compound  symmetry  system  theory  isomer shift at Ru nuclei with respect to a metallic Ru absorber [mm/s]  Ru quadrupole coupling constant [mm/s]  electric field gradient Vzz at Ru [×10²¹ V/m²]  Ru quadrupolar asymmetry parameter ηQ
Cs4Ru2OCl10  Pbca  99Ru Mössbauer spectrum  r2SCAN+rVV10  -0.36  0.78  10.0  0.14
tetragonal B₄Ru₄U  I4₁/acd  99Ru Mössbauer resonance  r²SCAN  -0.21  -0.35  -4.46  0.89